Crystal & Space group & Method & Remark & Magnetic moment [μB per formula unit] \\
\hline
Nd$_3$Mg$_3$AgCd$_2$ & P-62m & r²SCAN & 4f moments left out; the magnetic order is undecided & 1.58 \\